- LaScGa4 (space group P6/mmm): PBEsol volume of the unit cell 117.9 Å³, number of formula units Z 1